BeTaSi (P63/mmc, #194) by PET-OMAD-S (machine-learned potential) (remark: without LO-TO splitting) => top zone-centre optical mode 735 cm-1
GaAlBAs3 (P3m1, #156), biaxial ε∥ = +2%, (11-20) plane by DFT-PBEsol (remark: doubtful: the gap is so narrow that the bands may be crossed or inverted) => calculated energy gap 0.05 eV